Simulation summary

When tetragonal TiNi$_{2}$Pt$_{9}$ (No. 123) is calculated with r2SCAN + SOC, the magnetic anisotropy constant is 0.87 MJ/m³ and the magnetic anisotropy energy is 0.47 meV per magnetic atom. We ran r2SCAN+rVV10 on a film of tin(110) on IrGe$_{4}$(0001) and found that its work of separation is 1.98 J/m², its shortest distance across is 2.67 Å and its contact potential is -0.11 eV. When Ru2Ir3Be (P4/mmm) is calculated with r2SCAN, the bulk modulus is 330 GPa. When a film of nickel antimonide (10$\bar{1}$0) on monoclinic hafnium oxide (10$\bar{1}$), fit 2 is calculated with r2SCAN+rVV10, the shortest distance across is 2.06 Å and the interface dipole is 0.561 eV. When U2RhCd8 (P4/mmm) is calculated with PBEsol, the lattice constant a is 5.384 Å, the lattice constant c is 8.312 Å, the density is 10.19 g/cm³ and the mean distance to the nearest neighbour is 2.724 Å. When monoclinic SrSc$_{4}$Si$_{5}$O$_{17}$ (No. 11) is calculated with r2SCAN, the rms displacement at 298 K (Sr, a) is 0.083 Å, the rms displacement at 298 K (Sr, b) is 0.088 Å, the rms displacement at 298 K (Sr, c) is 0.085 Å, the rms displacement at 298 K (Sc, a) is 0.066 Å, the rms displacement at 298 K (Sc, b) is 0.068 Å and the rms displacement at 298 K (Sc, c) is 0.064 Å. We ran r2SCAN+rVV10 on Nb2NiSe6 (C2/m) and found that its permittivity at 633 nm (ε1) is 10 and its permittivity at 633 nm (ε2) is 11. When the point defect $\mathrm{Vac_{S}}$ in trigonal lithium hexathiohypodiphosphate (No. 164) (6i position, fractional coordinates 0.44, 0.56, 0.75) is calculated with HSE06, the transition level above valence band (+2/+1) is 0.24 eV, the transition level below conduction band (+2/+1) is 3.48 eV, the transition level above valence band (+1/0) is 0.53 eV and the transition level below conduction band (+1/0) is 3.19 eV.